Calculated properties

crystal	space group	method	result
Mg2NiIn3	Cmcm	r2SCAN meta-GGA	n(Ni 3d) per atom summed over filled states 9.0; occupied Ni 3d band center relative to the Fermi level -1.79 eV; n(In 5s) per atom summed over filled states 1.3; occupied In 5s band center relative to the Fermi level -5.34 eV; n(In 5p) per atom summed over filled states 2.4; occupied In 5p band center relative to the Fermi level -2.88 eV
Ag6CuSe4	I-42m	r2SCAN meta-GGA	n(Ag 4d) per atom summed over filled states 9.8; occupied Ag 4d band center relative to the Fermi level -4.03 eV; n(Cu 3d) per atom summed over filled states 9.8; occupied Cu 3d band center relative to the Fermi level -2.14 eV; n(Se 4p) per atom summed over filled states 4.8; occupied Se 4p band center relative to the Fermi level -3.15 eV
MgAg6Ga	P-1	r2SCAN meta-GGA	n(Ag 4d) per atom summed over filled states 9.8; occupied Ag 4d band center relative to the Fermi level -5.00 eV; n(Ga 4s) per atom summed over filled states 1.6; occupied Ga 4s band center relative to the Fermi level -6.07 eV; n(Ga 4p) per atom summed over filled states 2.6; occupied Ga 4p band center relative to the Fermi level -3.14 eV
K2WF7	C2/c	r2SCAN+U	n(K 3p) per atom summed over filled states 6.0; centroid of the occupied K 3p PDOS (E_VBM = 0) -12.35 eV; n(W 5d) per atom summed over filled states 2.9; centroid of the occupied W 5d PDOS (E_VBM = 0) -5.65 eV; n(F 2p) per atom summed over filled states 5.6; centroid of the occupied F 2p PDOS (E_VBM = 0) -4.73 eV
SrYbI4	P2/m	r2SCAN+rVV10	n(Yb 5d) per atom summed over filled states 1.5; n(Yb 4f) per atom summed over filled states 14; centroid of the occupied Yb 4f PDOS (E_VBM = 0) -0.06 eV; n(I 5p) per atom summed over filled states 5.5; centroid of the occupied I 5p PDOS (E_VBM = 0) -4.30 eV
FrTl4F5	C2/m	r2SCAN meta-GGA	n(Tl 6s) per atom summed over filled states 1.8; centroid of the occupied Tl 6s PDOS (E_VBM = 0) -2.76 eV; n(Tl 6p) per atom summed over filled states 0.5; centroid of the occupied Tl 6p PDOS (E_VBM = 0) -3.04 eV; n(F 2p) per atom summed over filled states 5.7; centroid of the occupied F 2p PDOS (E_VBM = 0) -2.38 eV
Zr2CoIr	Amm2	r2SCAN meta-GGA	n(Zr 4d) per atom summed over filled states 3.0; occupied Zr 4d band center relative to the Fermi level -2.45 eV; n(Co 3d) per atom summed over filled states 7.9; occupied Co 3d band center relative to the Fermi level -1.76 eV; n(Ir 5d) per atom summed over filled states 8.0; occupied Ir 5d band center relative to the Fermi level -3.23 eV
V5Ru6As	Immm	r2SCAN meta-GGA	n(As 4p) per atom summed over filled states 3.5; occupied As 4p band center relative to the Fermi level -5.73 eV
Ta2MoSi2	P4/mbm	r2SCAN meta-GGA	n(Ta 5d) per atom summed over filled states 4.2; occupied Ta 5d band center relative to the Fermi level -3.28 eV; n(Mo 4d) per atom summed over filled states 5.4; occupied Mo 4d band center relative to the Fermi level -2.74 eV; n(Si 3p) per atom summed over filled states 2.8; occupied Si 3p band center relative to the Fermi level -4.66 eV
BaMg2Ni	Cmcm	r2SCAN meta-GGA	n(Ba 5p) per atom summed over filled states 6.0; occupied Ba 5p band center relative to the Fermi level -13.88 eV; n(Ni 3d) per atom summed over filled states 9.2; occupied Ni 3d band center relative to the Fermi level -1.30 eV
HoMoO4Br	P-1	r2SCAN meta-GGA	n(Br 4p) per atom summed over filled states 5.4; centroid of the occupied Br 4p PDOS (E_VBM = 0) -1.31 eV
Sc2Zn	Cmcm	r2SCAN meta-GGA	n(Sc 3d) per atom summed over filled states 2.0; occupied Sc 3d band center relative to the Fermi level -1.09 eV; n(Zn 3d) per atom summed over filled states 9.9; occupied Zn 3d band center relative to the Fermi level -7.17 eV
Ba2Pd3AuSb4	P-4m2	r2SCAN+rVV10	n(Ba 5p) per atom summed over filled states 6.0; occupied Ba 5p band center relative to the Fermi level -13.47 eV; n(Pd 4d) per atom summed over filled states 9.4; occupied Pd 4d band center relative to the Fermi level -3.16 eV; n(Au 5d) per atom summed over filled states 9.7; occupied Au 5d band center relative to the Fermi level -4.85 eV
Ba2Ni2Zn7	P-1	r2SCAN meta-GGA	n(Ba 5p) per atom summed over filled states 6.0; occupied Ba 5p band center relative to the Fermi level -13.97 eV; n(Ni 3d) per atom summed over filled states 9.1; occupied Ni 3d band center relative to the Fermi level -1.83 eV; n(Zn 3d) per atom summed over filled states 10; occupied Zn 3d band center relative to the Fermi level -7.44 eV
pyrochlore Lu2V2O7	-	r2SCAN+U	n(Lu 5d) per atom summed over filled states 1.1; centroid of the occupied Lu 5d PDOS (E_VBM = 0) -4.29 eV; n(Lu 4f) per atom summed over filled states 14; centroid of the occupied Lu 4f PDOS (E_VBM = 0) -3.15 eV; n(V 3d) per atom summed over filled states 2.9; centroid of the occupied V 3d PDOS (E_VBM = 0) -3.45 eV
NaSc5Te8	C2/m	r2SCAN+rVV10	n(Sc 3d) per atom summed over filled states 1.7; centroid of the occupied Sc 3d PDOS (E_VBM = 0) -2.38 eV; n(Te 5s) per atom summed over filled states 1.8; centroid of the occupied Te 5s PDOS (E_VBM = 0) -10.87 eV; n(Te 5p) per atom summed over filled states 4.7; centroid of the occupied Te 5p PDOS (E_VBM = 0) -2.44 eV
C9H14O5	P21	r2SCAN+rVV10	n(C 2p) per atom summed over filled states 2.7; centroid of the occupied C 2p PDOS (E_VBM = 0) -4.79 eV; n(H 1s) per atom summed over filled states 0.7; centroid of the occupied H 1s PDOS (E_VBM = 0) -4.80 eV; n(O 2p) per atom summed over filled states 4.5; centroid of the occupied O 2p PDOS (E_VBM = 0) -3.67 eV
Pd8Ga2P	C2/m	r2SCAN meta-GGA	n(Pd 4d) per atom summed over filled states 9.3; occupied Pd 4d band center relative to the Fermi level -2.98 eV; n(Ga 4s) per atom summed over filled states 1.2; occupied Ga 4s band center relative to the Fermi level -7.08 eV; n(Ga 4p) per atom summed over filled states 2.1; occupied Ga 4p band center relative to the Fermi level -3.80 eV
Hf6PtBi	Pm-3	r2SCAN meta-GGA	n(Hf 5d) per atom summed over filled states 3.1; occupied Hf 5d band center relative to the Fermi level -1.64 eV; n(Pt 5d) per atom summed over filled states 8.8; occupied Pt 5d band center relative to the Fermi level -3.55 eV; n(Bi 6s) per atom summed over filled states 1.5; occupied Bi 6s band center relative to the Fermi level -12.27 eV
Sr2CaNi9	R-3m	r2SCAN meta-GGA	n(Ni 3d) per atom summed over filled states 8.9; occupied Ni 3d band center relative to the Fermi level -1.73 eV
C20H12FeN8Pt	P-1	r2SCAN+rVV10	n(Fe 3d) per atom summed over filled states 6.5; centroid of the occupied Fe 3d PDOS (E_VBM = 0) -1.10 eV; n(Pt 5d) per atom summed over filled states 8.6; centroid of the occupied Pt 5d PDOS (E_VBM = 0) -3.80 eV; n(C 2p) per atom summed over filled states 2.6; centroid of the occupied C 2p PDOS (E_VBM = 0) -5.65 eV
Ce3Ni2Ga2	Pbcm	r2SCAN meta-GGA	n(Ce 5d) per atom summed over filled states 2.3; occupied Ce 5d band center relative to the Fermi level -2.04 eV; n(Ce 4f) per atom summed over filled states 1.1; occupied Ce 4f band center relative to the Fermi level -0.42 eV; n(Ni 3d) per atom summed over filled states 8.8; occupied Ni 3d band center relative to the Fermi level -2.12 eV
BaSrMnCu2As2O2	I4mm	r2SCAN meta-GGA	n(As 4s) per atom summed over filled states 1.7; occupied As 4s band center relative to the Fermi level -11.00 eV; n(As 4p) per atom summed over filled states 4.4; occupied As 4p band center relative to the Fermi level -2.88 eV; n(O 2p) per atom summed over filled states 5.2; occupied O 2p band center relative to the Fermi level -4.08 eV
Sr2Mg4InGe3	P-4m2	r2SCAN meta-GGA	n(In 5s) per atom summed over filled states 1.5; occupied In 5s band center relative to the Fermi level -5.30 eV; n(In 5p) per atom summed over filled states 2.8; occupied In 5p band center relative to the Fermi level -2.18 eV; n(Ge 4s) per atom summed over filled states 1.7; occupied Ge 4s band center relative to the Fermi level -8.18 eV
Y11Ir5O28	P1	r2SCAN meta-GGA	n(Y 4d) per atom summed over filled states 1.1; occupied Y 4d band center relative to the Fermi level -3.90 eV; n(Ir 5d) per atom summed over filled states 6.5; occupied Ir 5d band center relative to the Fermi level -4.01 eV; n(O 2p) per atom summed over filled states 4.9; occupied O 2p band center relative to the Fermi level -3.67 eV
Co(VO)2(PO4)2·4H2O	P-1	r2SCAN+U	n(P 3p) per atom summed over filled states 1.0; centroid of the occupied P 3p PDOS (E_VBM = 0) -6.43 eV; n(O 2p) per atom summed over filled states 5.0; centroid of the occupied O 2p PDOS (E_VBM = 0) -4.40 eV
Co5ZnGe3	P63/mcm	r2SCAN meta-GGA	n(Ge 4p) per atom summed over filled states 3.2; occupied Ge 4p band center relative to the Fermi level -4.77 eV
La2IrGe3	P6/mmm	r2SCAN meta-GGA	n(La 5d) per atom summed over filled states 2.0; occupied La 5d band center relative to the Fermi level -2.51 eV; n(La 4f) per atom summed over filled states 0.2; occupied La 4f band center relative to the Fermi level -1.68 eV; n(Ir 5d) per atom summed over filled states 8.1; occupied Ir 5d band center relative to the Fermi level -2.53 eV
Sn2O(CN2)	Pccn	r2SCAN meta-GGA	n(O 2p) per atom summed over filled states 5.0; centroid of the occupied O 2p PDOS (E_VBM = 0) -4.43 eV; n(N 2p) per atom summed over filled states 4.0; centroid of the occupied N 2p PDOS (E_VBM = 0) -4.80 eV
Fe4Co	R-3m	r2SCAN meta-GGA	n(Fe 3d) per atom summed over filled states 6.8; occupied Fe 3d band center relative to the Fermi level -2.49 eV; n(Co 3d) per atom summed over filled states 7.8; occupied Co 3d band center relative to the Fermi level -2.60 eV
Cs2AgCuCl4	Fddd	r2SCAN+rVV10	n(Cs 5p) per atom summed over filled states 6.0; centroid of the occupied Cs 5p PDOS (E_VBM = 0) -8.40 eV; n(Ag 4d) per atom summed over filled states 9.9; centroid of the occupied Ag 4d PDOS (E_VBM = 0) -3.21 eV; n(Cu 3d) per atom summed over filled states 9.9; centroid of the occupied Cu 3d PDOS (E_VBM = 0) -0.49 eV
PbCdS2	R-3m	r2SCAN meta-GGA	n(Pb 6s) per atom summed over filled states 2.0; centroid of the occupied Pb 6s PDOS (E_VBM = 0) -7.28 eV; n(Pb 6p) per atom summed over filled states 1.5; n(Cd 4d) per atom summed over filled states 10; centroid of the occupied Cd 4d PDOS (E_VBM = 0) -8.43 eV; n(S 3p) per atom summed over filled states 4.9